First-principles data

Crystal & Space group & Case & Functional & Proportion of heat-carrying phonon scattering due to four-phonon interactions in an r2SCAN BTE calculation at 300 K [%] & Phonon mean free path at 50% cumulative lattice thermal conductivity at 300 K (BTE, r2SCAN) [nm] \\
\hline
PbHg2O4 & Pbam & temperature: 300 & DFT-r2SCAN & 11.5 & 3.1 \\
tetragonal Gd2O2Te & I4/mmm, tetragonal & temperature: 300 & DFT-r2SCAN & 10.2 & 6.4 \\